First-principles data

Formula, Space group, System, Functional, Remark, Result
Ti4C2AsS, P-6m2, -, r2SCAN meta-GGA, -, "number of 4p electrons per arsenic atom in filled states 3.7; arsenic 4p band centre (filled states only, Fermi level at zero) -3.29 eV; number of 3p electrons per sulfur atom in filled states 4.7; sulfur 3p band centre (filled states only, Fermi level at zero) -5.01 eV"
triclinic Y4Zr3O12, P-1, "V_{Y} defect, site 2i at 0.3 0.13 0.61, in the growth that favours it most", r2SCAN with HSE06 band edges, further charges may be stable, formation energy E_f of the defect with charge -3 for a Fermi level at the top of the valence band 10.65 eV
Pd6AuSb, P-6m2, -, r2SCAN meta-GGA, -, smallest palladium–palladium separation d_min 2.81 Å; shortest Pd–Au bond length 2.82 Å; shortest Pd–Sb bond length 2.82 Å
Y2Pt4InAl, P-3m1, -, r2SCAN meta-GGA, -, D(E_F) with spin-orbit interaction 0.52 per eV per atom